First-principles data

- Al6ZnRu5 in Immm: r2SCAN meta-GGA states at the Fermi level 0.22 per eV per atom
- Sc4GeCBi in Cmcm: r2SCAN meta-GGA states at the Fermi level 0.69 per eV per atom
- Pt4PdLa2Si3 in P-4m2: r2SCAN meta-GGA states at the Fermi level 0.56 per eV per atom
- Zn3TaZr4 in P4/mmm: r2SCAN meta-GGA states at the Fermi level 0.68 per eV per atom